Computed values

Ca3Ir2Sn4 (space group C2/m) by DFT-r2SCAN -> Bader volume averaged over Ca sites 14.8 Å3, Bader volume averaged over Ir sites 30.6 Å3, Bader volume averaged over Sn sites 29.8 Å3
Sc2TiAuO (space group P4/mmm) by DFT-r2SCAN -> Bader volume averaged over Sc sites 10.8 Å3, Bader volume averaged over Ti sites 12.0 Å3, Bader volume averaged over Au sites 33.8 Å3, Bader volume averaged over O sites 10.9 Å3
Sc4PdTe (space group Pnma) by DFT-r2SCAN -> Bader volume averaged over Sc sites 14.6 Å3, Bader volume averaged over Pd sites 35.8 Å3, Bader volume averaged over Te sites 37.2 Å3
Ba3S2 (space group R-3m) by r²SCAN+rVV10 -> Bader volume averaged over Ba sites 38.8 Å3, Bader volume averaged over S sites 37.0 Å3
Mg3Au4In4 (space group Immm) by DFT-r2SCAN -> Bader volume averaged over Mg sites 6.7 Å3, Bader volume averaged over Au sites 29.7 Å3, Bader volume averaged over In sites 22.1 Å3
Ca3TiNb3N8 (space group R-3m) by DFT-r2SCAN -> Bader volume averaged over Ca sites 11.6 Å3, Bader volume averaged over Ti sites 7.4 Å3, Bader volume averaged over Nb sites 10.1 Å3, Bader volume averaged over N sites 14.4 Å3
C16H14O7 (space group P-1) by r²SCAN+rVV10 -> Bader volume averaged over C sites 8.9 Å3, Bader volume averaged over H sites 6.1 Å3, Bader volume averaged over O sites 15.8 Å3
ScNi5Ge2 (space group Immm) by DFT-r2SCAN -> Bader volume averaged over Sc sites 11.2 Å3, Bader volume averaged over Ni sites 12.8 Å3, Bader volume averaged over Ge sites 14.9 Å3
Sr2RuCuN (space group P4/mmm) by DFT-r2SCAN -> Bader volume averaged over Sr sites 19.1 Å3, Bader volume averaged over Ru sites 26.9 Å3, Bader volume averaged over Cu sites 30.1 Å3, Bader volume averaged over N sites 13.1 Å3
MnRhO4 (space group Cmmm) by r²SCAN+U -> Bader volume averaged over Mn sites 6.8 Å3, Bader volume averaged over Rh sites 10.4 Å3, Bader volume averaged over O sites 10.5 Å3
Mg5IrPt4 (space group P4/mmm) by DFT-r2SCAN -> Bader volume averaged over Mg sites 5.0 Å3, Bader volume averaged over Ir sites 25.4 Å3, Bader volume averaged over Pt sites 25.6 Å3
RuAuAl2 (space group Cmmm) by DFT-r2SCAN -> Bader volume averaged over Ru sites 22.7 Å3, Bader volume averaged over Au sites 23.4 Å3, Bader volume averaged over Al sites 5.8 Å3
SrRhPd2Ga4 (space group R-3m) by DFT-r2SCAN -> Bader volume averaged over Sr sites 20.6 Å3, Bader volume averaged over Rh sites 16.6 Å3, Bader volume averaged over Pd sites 20.7 Å3, Bader volume averaged over Ga sites 17.1 Å3
C13H6F4I2N2S (space group P-1) by r²SCAN+rVV10 -> Bader volume averaged over C sites 9.6 Å3, Bader volume averaged over H sites 5.8 Å3, Bader volume averaged over N sites 14.1 Å3, Bader volume averaged over S sites 31.2 Å3, Bader volume averaged over I sites 44.4 Å3, Bader volume averaged over F sites 16.0 Å3
ScCoGe (space group P-62m) by DFT-r2SCAN -> Bader volume averaged over Sc sites 10.7 Å3, Bader volume averaged over Co sites 15.2 Å3, Bader volume averaged over Ge sites 20.9 Å3
YSc3Ir2 (space group Pmc21) by DFT-r2SCAN -> Bader volume averaged over Y sites 16.3 Å3, Bader volume averaged over Sc sites 12.1 Å3, Bader volume averaged over Ir sites 36.6 Å3